First-principles data

Compound  Space group  System  Theory  Remark  Result
tetragonal Ba4P2O  #139  -  r²SCAN+rVV10  has imaginary modes; without LO-TO splitting  ω_max(Γ) 272 cm^-1
triclinic C14H12Br4Hg2N4  #2  -  r²SCAN+rVV10  -  dNN(C–H) 1.08 Å; NN N–N separation 1.31 Å; dNN(C–N) 1.33 Å; NN C–C separation 1.39 Å; dNN(Hg–Br) 2.49 Å
SrYPt10  Pmmm  -  r²SCAN  -  DOS at EF with SOC 0.65 per eV per atom
Y8CoGa3  P63mc  -  r²SCAN  -  average QTAIM charge of Y 1.29 e; average QTAIM charge of Co -3.05 e; average QTAIM charge of Ga -2.42 e
tetragonal CoFeCa2B2  #115  -  r²SCAN+rVV10  -  energy cost of exfoliation per unit area (ΔE_exf) 76.1 meV/Å^2; exfoliation energy 165 meV/atom; monolayer DOS at EF 0.37 per eV per atom; monolayer work function 3.21 eV; monolayer total magnetic moment 1.57 μB per formula unit
monoclinic PaCoBiO5  #15  -  r²SCAN+U  -  b-axis hole mass mh,b 11 m0; hole effective mass along c 12 m0
MgZn3S4  Pm  -  r²SCAN  signs depend on the cell's orientation  ionic contribution to the Pockels coefficient r11 0.14 pm/V; ionic contribution to the Pockels coefficient r33 -0.28 pm/V; ionic contribution to the Pockels coefficient r42 0.29 pm/V; ionic contribution to the Pockels coefficient r21 -0.20 pm/V; ionic contribution to the Pockels coefficient r23 0.20 pm/V; ionic contribution to the Pockels coefficient r62 -0.14 pm/V
orthorhombic Al8Ru3Fe  #71  -  PBEsol  doubtful: it relaxed to a cell whose proportions differ from the given one's by over 8%  electronic density of states near the Fermi level (within about 0.4 eV) 0.263 states/eV per atom; shear modulus (VRH average) 122.4 GPa; Young's modulus E in the Hill approximation 297.3 GPa; largest normal-mode wavenumber at the simulation cell's Brillouin-zone center 453.2 cm^-1; mixing enthalpy with respect to I4/mmm RuAl2 and I4/mmm FeAl2 11.08 meV/atom; ν (Hill average) 0.214
tetragonal Cd2GeSe4  #121  -  HSE06  -  calculated band gap Eg 2.35 eV
hexagonal CoSe  -  -  r²SCAN  -  interband contribution to ε2 at 0.5 eV 26; interband contribution to ε2 at 0.75 eV 22; interband contribution to ε2 at 1 eV 13; interband contribution to ε2 at 1.25 eV 14; interband contribution to ε2 at 1.5 eV 14; interband contribution to ε2 at 2 eV 14
monoclinic C10H16Cl2N4  #15  -  r²SCAN+SOC  -  r2SCAN Eg w/ SOC 4.66 eV
trigonal Ag5CaSbO6  #163  -  r²SCAN  -  electron occupation of the 2p subshell per oxygen atom 5.1; band center ε_2p − E_VBM of occupied O states -3.25 eV
orthorhombic B2PAs  #26  -  r²SCAN  -  calculated band gap Eg 1.01 eV
tetragonal Co3Fe5  #139  -  r²SCAN  -  average atomic basin volume of iron from Bader analysis 11.1 Å³; average atomic basin volume of cobalt from Bader analysis 11.9 Å³
CsAuSiSe3  C2/m  -  r²SCAN+rVV10 shifted to the HSE06 gap  -  index of refraction at 6° to the a-axis for a wavelength of 589 nm 2.24; n (E ∥ b, λ = 589 nm) 2.35; n(589 nm) nearly ⊥ ab 2.52
β-Ga2O3  #12  (H_{i} + S_{O}) complex  HSE06  S_O–H_i(+5) may not be converged; the host may rearrange around S_O–H_i(+5); S_O(+4) may not be converged; the host may rearrange around S_O(+4)  E_bind ((S_{O}-H_{i})••••• from S_{O}•••• + H_{i}•, positive if bound) -1.00 eV
tetragonal Ir3MgLa2Si4  #115  -  r²SCAN  -  unscreened plasma frequency 3.69 eV; root-mean-square Fermi velocity 4.20 ×10⁵ m/s; bulk resistivity × electron mean free path 16.5 ×10⁻¹⁶ Ω m²; plasma frequency along the direction where it is lowest 2.00 eV; ħω_p (max) 4.30 eV; ρλ product along the best axis 12.6 ×10⁻¹⁶ Ω m²
Hf4CoP  I422  -  PET-OMat-S (machine-learned potential)  without LO-TO splitting  ω_max(Γ) 327 cm^-1
orthorhombic Ni2CoSc6  #71  -  r²SCAN  -  NN Ni–Ni separation 2.21 Å; dNN(Sc–Ni) 2.54 Å; dNN(Sc–Co) 2.69 Å
C16H16O5S  P-1  N on O's site, site 2i at 0.38 0.75 0.55, in equilibrium with the phases into which the crystal would decompose  r²SCAN+rVV10 with HSE06 band edges  -  formation energy at the VBM for charge state +1 1.41 eV; formation energy at the VBM for charge state 0 1.32 eV; formation energy at the VBM for charge state -1 4.13 eV
Y3MgIn2  Cmmm  -  r²SCAN  -  bare intraband plasma frequency ħω_p 3.03 eV; unscreened plasma energy (minimum over polarisation directions) 2.22 eV; lowest bulk plasmon energy 12.25 eV; quasi-static Q_LSPR (−ε1/ε2) at 633 nm 0.06; fraction of incident sunlight absorbed by an opaque specimen 44 %; visible light transmittance of a 10 nm film 20 %
O3-NaRhO2  R-3m  -  r²SCAN  -  net magnetic moment μ 0.00 μ_B/atom
monoclinic C14H18Cl2N2PdS2  #14  -  r²SCAN+rVV10  -  electron occupation of the 2p subshell per carbon atom 2.9; band center ε_2p − E_VBM of occupied C states -5.33 eV; electron occupation of the 3p subshell per sulfur atom 3.9; band center ε_3p − E_VBM of occupied S states -2.99 eV; electron occupation of the 3p subshell per chlorine atom 5.5; band center ε_3p − E_VBM of occupied Cl states -2.77 eV
cubic AgCu4Zr  #216  -  r²SCAN  -  Zr 4d PDOS at EF (states/eV/Zr atom) 1.19; Cu 3d PDOS at EF (states/eV/Cu atom) 0.16; Ag 4d PDOS at EF (states/eV/Ag atom) 0.061
monoclinic Co2AsP  #11  -  r²SCAN  -  shear modulus G 98.0 GPa; Young's modulus 248 GPa; Poisson ratio (ν) 0.27; ρ_calc 7.56 g cm⁻³; bulk modulus of elasticity 176 GPa; elastic anisotropy index Aᵁ 0.21
monoclinic FeMgF5  #15  -  r²SCAN+U shifted to the HSE06 gap  -  refractive index n (λ → ∞) 1.48; clamped-ion dielectric permittivity ε(∞) 2.19; 589 nm refractive index 1.50; Δn (long-wavelength limit) 0.041; Δn(589 nm) 0.045; Abbe number (νd) 44
CuCoCr4S8  F-43m  -  r²SCAN  metallic, and in good metals electrons carry most of the heat  B/G ratio 2.32; vl 6.02 km s⁻¹; shear sound velocity 3.15 km s⁻¹; average sound velocity 3.52 km s⁻¹; Debye temperature θD 407 K; κ_min 1.0 W m-1 K-1
orthorhombic GaZnScMg  #47  -  SCAN+rVV10  -  electronic density of states near the Fermi level (within about 0.2 eV) 0.341 states/eV per atom; ⟨vF⟩ 7.094 10⁵ m/s
monoclinic SnY5S5  #12  -  r²SCAN+rVV10  -  CIELAB lightness 57; color coordinate a* 5; b* (CIELAB color) 4; C*ab 6
orthorhombic InYS3  #36  -  rVV10  -  compression modulus 38 GPa
hexagonal Rh3W  #194  -  MS1  -  spectral reflectance at 589 nm 62.61 %; 589 nm refractive index 5.718; Im(ñ) at 589 nm 4.005; 193 nm refractive index 1.044; Im(ñ) at 193 nm 2.575
tetragonal Zn3PtLa2Ge4  #115  -  r²SCAN  -  electric field gradient Vzz at La -1.65 ×10²¹ V/m²; La quadrupolar coupling magnitude 8.22 MHz; highest ν_NQR(La) 1.76 MHz